Calculated properties

compound & space group & system & method & avg. screening shift (Au 4f7/2) [eV] \\
\hline
KAu$_4$ intermetallic & I4/mmm & element: Au & DFT-r2SCAN & 0.21 \\